Computed values

With r²SCAN + spin-orbit coupling, we obtain for RbAuBr2Cl (space group I4/mmm) a valence spin splitting of 0.00 meV, a valence spin splitting coefficient α of 0.00 eV Å, a conduction spin splitting of 0.00 meV and a conduction spin splitting coefficient α of 0.00 eV Å.

Calculations on La2FeC (space group Immm, no. 71) with r²SCAN+rVV10 yield a mean Bader charge (La) of 1.01 e, a mean Bader charge (Fe) of -0.28 e and a mean Bader charge (C) of -1.74 e.

With HSE, we obtain for electrons in CsSmO2 (space group P63/mmc) a Seebeck coefficient at 900 K (doping 1e+18 per cm³) of -658 μV/K, a Seebeck coefficient at 900 K (doping 1e+19 per cm³) of -460 μV/K, a Seebeck coefficient at 900 K (doping 1e+20 per cm³) of -266 μV/K and a Seebeck coefficient at 900 K (doping 1e+21 per cm³) of -99 μV/K.

With r²SCAN, we obtain for Rb8In11 (space group R-3c, no. 167) an electrons outside the atoms per formula unit of 0.07.